DFT results

Ag2AuIn [P4/mmm]; DFT (r2SCAN); unit cell volume 73.73 Å³; number of atoms in the cell 4
ScTi3N4 [Cmmm]; hybrid DFT (HSE06); cell volume V 155.5 Å³; number of formula units Z 2; volume per atom 9.719 Å³
KWF7 [Cmcm]; DFT (r2SCAN); unit cell volume 801.4 Å³; number of atoms in the cell 36; volume per atom 22.26 Å³
Li4Si2TeSe4S [Cm]; PET-OMat-S+D3(BJ) (machine-learned potential); unit cell volume 536.9 Å³; number of formula units Z 2
CrB-type nickel monoboride; DFT-PBEsol; cell volume (Z = 4) 62.87 Å³
LaPdZnSi2 [I-4m2]; DFT (r2SCAN); cell volume V 182.2 Å³; number of atoms in the cell 10; volume per atom 18.22 Å³
HfTaS2Se2 [C2/m]; rev-vdW-DF2; cell volume V 263.4 Å³; number of atoms in the cell 12; volume per atom 21.95 Å³
Sc2Ni2Ga3 [C2/m]; DFT (r2SCAN); conventional cell volume (14 atoms) 217.0 Å³
Sn2Pb5Si [Pmm2]; DFT (r2SCAN); volume of the unit cell (Z = 1) 297.2 Å³
Ba2OS [R-3m]; optB88-vdW; volume of the conventional unit cell (hexagonal axes) 319.5 Å³; number of atoms in the cell 12
Bi2MnAlO6 [P4/mmm]; SevenNet-0 (machine-learned potential); cell volume V 116.7 Å³; number of atoms in the cell 10
blue gold (AuIn2); hybrid DFT (HSE06); cell volume 285.9 Å³; number of formula units Z 4
LaSiGe [P6/mmm]; DFT-PBEsol; cell volume V (6 atoms) 133.1 Å³
MoCrC [P3m1]; DFT (r2SCAN); unit cell volume 33.46 Å³; number of formula units Z 1; volume per atom 11.15 Å³
Ba2LaRu3O9 [P-3m1]; DFT (LDA); cell volume V (15 atoms) 182.3 Å³
Ir2O3F [C2/m]; DFT (r2SCAN); cell volume V (72 atoms) 815.8 Å³
Ti2MnSi2 [Immm]; DFT (r2SCAN); cell volume V (Z = 2) 144.9 Å³
Nb6IrPt [Pm-3]; DFT (r2SCAN); unit cell volume (Z = 1) 137.4 Å³
LaCuSb2 [P4/nmm]; DFT-PBEsol; unit cell volume 191.9 Å³; number of atoms in the cell 8; volume per atom 23.99 Å³
ThSn2O4 [I4/mmm]; DFT (r2SCAN); conventional cell volume (Z = 2) 236.2 Å³; volume per atom 16.87 Å³
Na3HfTaSi3O12 [Cc]; hybrid DFT (HSE06); volume of the unit cell (80 atoms) 1068 Å³; volume per atom 13.35 Å³
ZrSnTe4 [Cmc21]; HSE06+D3; conventional cell volume 766.2 Å³; number of formula units Z 4
NiIn2SnO6 [P-6m2]; DFT-PBEsol; conventional cell volume 123.4 Å³; number of formula units Z 1; volume per atom 12.34 Å³
InAlO3 [R32]; DFT-PBEsol; cell volume (hexagonal axes) 320.6 Å³; number of formula units Z 6